Simulation summary

Task: estimate the r2SCAN result for intermetallic Mn2PtGa (#123).
Answer: unit cell volume 59.00 Å³ and number of formula units Z 1

Task: estimate the r2SCAN result for InMo6Ta6Mg4GeC9 (#12).
Answer: unit cell volume (Z = 4) 1488 Å³

Q: What does MACE-MPA-0 (machine-learned potential) give for ordered MgS0.5Se0.5 (#156)?
A: The unit-cell volume is 100.6 Å³ and the number of atoms in the cell is 4.

Q: What does PET-MAD-S 1.6 (machine-learned potential) give for chalcopyrite silver aluminium sulfide (#122)?
A: The unit-cell volume (16 atoms) is 340.4 Å³.

Q: What does HSE06 give for V2TcO7 (vanadium technetium oxide) (#205)?
A: The conventional cell volume is 639.6 Å³ and the number of formula units Z is 4.

Task: estimate the SG4 result for intermetallic MgZr2Zn (#123).
Answer: conventional cell volume 77.68 Å³, number of formula units Z 1 and volume per atom 19.42 Å³

Task: estimate the SCAN result for CaPdO3 (calcium palladium oxide) (#194).
Answer: volume of the unit cell 125.8 Å³, number of atoms in the cell 10 and volume per atom 12.58 Å³

Q: What does r2SCAN give for ordered Al0.125Sc0.125Ga0.75N (#12)?
A: The unit cell volume (32 atoms) is 304.8 Å³.

Task: estimate the PBEsol result for intermetallic LiPd3 (#221).
Answer: cell volume (Z = 1) 55.52 Å³ and volume per atom 13.88 Å³

Task: estimate the SCAN+rVV10 result for Ca4SbSe2Cl (#139).
Answer: unit-cell volume 437.9 Å³ and number of atoms in the cell 16

Task: estimate the MACE-MPA-0 (machine-learned potential) result for Pt4TiSi3 (platinum titanium silicide) (#6).
Answer: unit cell volume (Z = 1) 126.5 Å³

Task: estimate the PBEsol+D3 result for NaC2Se2 (#12).
Answer: conventional cell volume 465.3 Å³ and number of atoms in the cell 20

Q: What does MACE-MPA-0 (machine-learned potential) give for intermetallic Mo2Ru (#227)?
A: The volume of the unit cell is 363.6 Å³ and the number of formula units Z is 8.

Q: What does PBEsol give for SnGe (P63/mmc)?
A: The unit cell volume is 95.21 Å³ and the number of formula units Z is 2.

Task: estimate the PBEsol result for intermetallic LaNiGa5 (#123).
Answer: cell volume 127.7 Å³ and number of formula units Z 1

Task: estimate the Stillinger-Weber (force field) result for Cd3HgZn2S6 (cadmium mercury zinc sulfide) (#156).
Answer: volume of the conventional unit cell 276.6 Å³ and number of formula units Z 1

Task: estimate the optB86b-vdW result for Y4As3N (#221).
Answer: cell volume (8 atoms) 176.6 Å³

Q: What does PET-MAD-S 1.6 (machine-learned potential) give for lutetium niobate (#115)?
A: The unit-cell volume is 66.20 Å³, the number of formula units Z is 1 and the volume per atom is 11.03 Å³.

Task: estimate the HSE06+D3 result for indium(III) hydroxide (#148).
Answer: cell volume V (hexagonal axes, 84 atoms) 745.1 Å³

Task: estimate the r2SCAN result for intermetallic ScRh4Be6 (#187).
Answer: volume of the conventional unit cell (11 atoms) 129.9 Å³ and volume per atom 11.81 Å³

Q: What does r2SCAN give for Zr3Cd2B4 (P-3m1)?
A: The cell volume is 127.8 Å³ and the number of atoms in the cell is 9.

Q: What does OFR2 give for intermetallic Pt6NiBi (#123)?
A: The unit cell volume is 126.2 Å³ and the number of atoms in the cell is 8.

Q: What does PBEsol give for YSc3GaN5 (yttrium scandium gallium nitride) (#44)?
A: The volume of the conventional unit cell (20 atoms) is 231.4 Å³.

Q: What does r2SCAN give for Fe3NiAs2 (iron nickel arsenide) (#26)?
A: The volume of the conventional unit cell is 164.4 Å³ and the number of formula units Z is 2.

Q: What does LAK give for AlZnCu4TiSc (#123)?
A: The conventional cell volume (8 atoms) is 115.9 Å³ and the volume per atom is 14.49 Å³.

Task: estimate the r2SCAN result for GaMn4C2As (#187).
Answer: unit cell volume 91.60 Å³, number of formula units Z 1 and volume per atom 11.45 Å³

Q: What does PBEsol give for ZrMoSi (P-62m)?
A: The conventional cell volume is 148.0 Å³, the number of atoms in the cell is 9 and the volume per atom is 16.44 Å³.

Task: estimate the PBEsol result for germania (#194).
Answer: conventional cell volume 257.5 Å³ and number of formula units Z 4

Task: estimate the PBEsol result for cubic BAs (F-43m).
Answer: cell volume V (Z = 4) 108.4 Å³ and volume per atom 13.55 Å³

Q: What does optB86b-vdW give for Ge4S2SeTe (#6)?
A: The volume of the unit cell is 186.8 Å³, the number of formula units Z is 1 and the volume per atom is 23.36 Å³.

Task: estimate the PET-OMAD-S (machine-learned potential) result for ordered Y3Sc0.5Ga0.5N4 (#10).
Answer: unit cell volume (16 atoms) 213.0 Å³ and volume per atom 13.31 Å³

Task: estimate the r2SCAN result for intermetallic Zr4Nb2Fe3Zn3 (#12).
Answer: unit-cell volume (24 atoms) 401.0 Å³